Pb5SrTe6 (#12) was studied in hybrid DFT (HSE06), where its theoretical band gap equals 1.53 eV.

Within hybrid DFT (HSE06), Mg2O6TeZn (#33) is found to have a theoretical band gap of 4.32 eV.

Within hybrid DFT (HSE06), a (010) film of Ca2CdPt2 (about 9 Å thick, with nickel in place of the outermost platinum) is found to have a theoretical band gap of 0.00 eV.

BiInO2 (#194) was studied in rev-vdW-DF2, where its theoretical band gap equals 0.00 eV.